With r²SCAN+rVV10, we obtain for BiSnLi₂ in Fm3̄m an energy width ΔE of the transparent range above the lowest plasmon resonance of 0.00 eV, a hyperbolic bandwidth of 0.00 eV, a CIELAB chroma C*ab of 2, a L* of 97, an a* (CIE 1976 L*a*b*) of 0.00 and a b* of 2.

With r²SCAN+rVV10, we obtain for ZrICl in P2/m an energy width ΔE of the transparent range above the lowest plasmon resonance of 0.00 eV, a hyperbolic bandwidth of 1.63 eV, a CIELAB chroma C*ab of 28, a L* of 68, an a* (CIE 1976 L*a*b*) of 5 and a b* of 27.

With r²SCAN, we obtain for RbMo3S3 in P63/m an energy width ΔE of the transparent range above the lowest plasmon resonance of 1.26 eV, a hyperbolic bandwidth of 0.49 eV, a CIELAB chroma C*ab of 10, a L* of 66, an a* (CIE 1976 L*a*b*) of 0.00 and a b* of -10.

Calculations on Pt₂MgLi₃Ge₂ in P4̄m2 with r²SCAN yield an energy width ΔE of the transparent range above the lowest plasmon resonance of 0.00 eV, a hyperbolic bandwidth of 0.00 eV, a CIELAB chroma C*ab of 62, a L* of 84, an a* (CIE 1976 L*a*b*) of 4 and a b* of 61.

Calculations on RaLiPo₃ in Cmcm with r²SCAN+rVV10 yield an energy width ΔE of the transparent range above the lowest plasmon resonance of 0.00 eV, a hyperbolic bandwidth of 2.16 eV, a CIELAB chroma C*ab of 51, a L* of 80, an a* (CIE 1976 L*a*b*) of -3 and a b* of 51.

With r²SCAN+rVV10, we obtain for TlCsC₄ in Immm an energy width ΔE of the transparent range above the lowest plasmon resonance of 0.00 eV, a hyperbolic bandwidth of 1.25 eV, a CIELAB chroma C*ab of 21, a L* of 81, an a* (CIE 1976 L*a*b*) of -2 and a b* of 21.

Calculations on Al₃GaNi₃Si₂ in I4̄m2 with r²SCAN yield an energy width ΔE of the transparent range above the lowest plasmon resonance of 0.00 eV, a hyperbolic bandwidth of 0.00 eV, a CIELAB chroma C*ab of 23, a L* of 63, an a* (CIE 1976 L*a*b*) of 23 and a b* of -5.

Calculations on MoOClF in Immm with r²SCAN+rVV10 yield an energy width ΔE of the transparent range above the lowest plasmon resonance of 0.73 eV, a hyperbolic bandwidth of 2.10 eV, a CIELAB chroma C*ab of 30, a L* of 64, an a* (CIE 1976 L*a*b*) of 3 and a b* of 30.

With r²SCAN+rVV10, we obtain for NaCuTe2 in P4/nmm an energy width ΔE of the transparent range above the lowest plasmon resonance of 0.15 eV, a hyperbolic bandwidth of 2.03 eV, a CIELAB chroma C*ab of 24, a L* of 78, an a* (CIE 1976 L*a*b*) of -5 and a b* of 23.

With r²SCAN, we obtain for InSr₂ in P6₃/mmc an energy width ΔE of the transparent range above the lowest plasmon resonance of 0.00 eV, a hyperbolic bandwidth of 0.00 eV, a CIELAB chroma C*ab of 20, a L* of 80, an a* (CIE 1976 L*a*b*) of -4 and a b* of 19.

Calculations on BiF₄ in Cmce with r²SCAN+rVV10 yield an energy width ΔE of the transparent range above the lowest plasmon resonance of 0.13 eV, a hyperbolic bandwidth of 0.24 eV, a CIELAB chroma C*ab of 25, a L* of 46, an a* (CIE 1976 L*a*b*) of -11 and a b* of 22.

With r²SCAN+rVV10, we obtain for SrLiPo₃ in P4/nmm an energy width ΔE of the transparent range above the lowest plasmon resonance of 0.07 eV, a hyperbolic bandwidth of 2.31 eV, a CIELAB chroma C*ab of 46, a L* of 83, an a* (CIE 1976 L*a*b*) of -9 and a b* of 45.

With r²SCAN, we obtain for Ta₂YO₆ in Pmn2₁ an energy width ΔE of the transparent range above the lowest plasmon resonance of 3.02 eV, a hyperbolic bandwidth of 0.00 eV, a CIELAB chroma C*ab of 18, a L* of 27, an a* (CIE 1976 L*a*b*) of 13 and a b* of -12.

With r²SCAN, we obtain for CsBr₃F in P4/mmm an energy width ΔE of the transparent range above the lowest plasmon resonance of 0.37 eV, a hyperbolic bandwidth of 1.45 eV, a CIELAB chroma C*ab of 35, a L* of 52, an a* (CIE 1976 L*a*b*) of 25 and a b* of 24.

With r²SCAN+rVV10, we obtain for TlIBr in I4/mmm an energy width ΔE of the transparent range above the lowest plasmon resonance of 1.07 eV, a hyperbolic bandwidth of 2.15 eV, a CIELAB chroma C*ab of 71, a L* of 77, an a* (CIE 1976 L*a*b*) of -6 and a b* of 70.

Calculations on Au₃PtCs₄ in P3̄m1 with r²SCAN+rVV10 yield an energy width ΔE of the transparent range above the lowest plasmon resonance of 0.00 eV, a hyperbolic bandwidth of 0.82 eV, a CIELAB chroma C*ab of 4, a L* of 59, an a* (CIE 1976 L*a*b*) of 4 and a b* of 1.